Simulation summary

ZnTi4N3 (zinc titanium nitride) (space group P6_3/mmc) was studied in r2SCAN, where its unit cell volume equals 179.4 Å³, its number of formula units Z equals 2 and its volume per atom equals 11.21 Å³.
YbNiAl2 intermetallic (space group Cmcm) was studied in r2SCAN, where its unit cell volume equals 281.3 Å³ and its number of atoms in the cell equals 16.
Within r²SCAN+rVV10, GeI8Rb3Tl3 (space group R-3m) is found to have a unit cell volume (hexagonal axes) of 2109 Å³ and a number of formula units Z of 3.
Within r2SCAN, NiOPY (space group P4/nmm) is found to have a unit cell volume of 117.0 Å³, a number of atoms in the cell of 8 and a volume per atom of 14.63 Å³.
Within r2SCAN, WRu (space group Imma) is found to have a unit cell volume of 236.0 Å³, a number of atoms in the cell of 16 and a volume per atom of 14.75 Å³.
Br8Ca5Cl2 (space group P4/n) was studied in PET-MAD-S 1.6 (machine-learned potential), where its unit cell volume equals 828.5 Å³ and its number of formula units Z equals 2.
ZrMn6GaSn5 intermetallic (space group P-6m2) was studied in r2SCAN, where its unit cell volume (13 atoms) equals 235.9 Å³.
ScBiO3 (scandium bismuth oxide) (space group Cc) was studied in r2SCAN, where its unit cell volume equals 550.6 Å³ and its number of formula units Z equals 8.
Within HSE06, defect chalcopyrite Ga2MgSe4 is found to have a unit cell volume (14 atoms) of 361.9 Å³ and a volume per atom of 25.85 Å³.
wurtzite InN (space group P63mc) was studied in MACE-MPA-0 (machine-learned potential), where its unit cell volume (Z = 2) equals 64.68 Å³.
SrAl2ThO6 (strontium aluminum thorium oxide) (space group Pmma) was studied in r2SCAN, where its unit cell volume (Z = 2) equals 215.4 Å³.
MnCo5Sb (manganese cobalt antimonide) (space group P4/mmm) was studied in r2SCAN (remark: doubtful: it relaxed to a cell whose proportions differ from the given one's by over 8%), where its unit cell volume equals 95.21 Å³ and its number of atoms in the cell equals 7.
NdGaO3 (space group Pm-3m) was studied in r2SCAN, where its unit cell volume equals 56.69 Å³ and its number of atoms in the cell equals 5.
Within PET-OMat-S (machine-learned potential), ScTiN2 (scandium titanium nitride) (space group P3m1) is found to have a unit cell volume (Z = 3) of 125.5 Å³.
Cu4SnSb10 (space group R3m) was studied in PBE, where its unit cell volume (hexagonal axes, Z = 3) equals 1477 Å³ and its volume per atom equals 32.82 Å³.
RuIr2Ag intermetallic (space group P3m1) was studied in PBEsol, where its unit cell volume equals 58.08 Å³ and its number of atoms in the cell equals 4.
Within HISS, ordered Hf0.5Ti0.5N (space group R-3m) is found to have a unit cell volume (hexagonal axes, 12 atoms) of 124.8 Å³ and a volume per atom of 10.40 Å³.
ordered Ta0.5Nb0.5C (space group Imma) was studied in r2SCAN, where its unit cell volume equals 357.9 Å³ and its number of atoms in the cell equals 32.
Within r²SCANh, Bi7Cd16LuO48Sb8 (space group R3) is found to have a unit cell volume (hexagonal axes, 240 atoms) of 3254 Å³ and a volume per atom of 13.56 Å³.
Within BEEF-vdW, Ti5Zn intermetallic (space group P4/mmm) is found to have a unit cell volume (Z = 1) of 100.8 Å³.
Within optB88-vdW, La3Ru2Cu4 intermetallic (space group C2/m) is found to have a unit cell volume of 384.9 Å³, a number of formula units Z of 2 and a volume per atom of 21.38 Å³.
TiSn7O16 (titanium tin oxide) (space group C2) was studied in r²SCANh, where its unit cell volume (48 atoms) equals 553.9 Å³.
Within r2SCAN, TiCu4Sn (space group F-43m) is found to have a unit cell volume of 336.5 Å³ and a number of atoms in the cell of 24.
B2CdHfO6 (space group R-3) was studied in SevenNet-0 (machine-learned potential), where its unit cell volume (hexagonal axes) equals 335.4 Å³ and its number of formula units Z equals 3.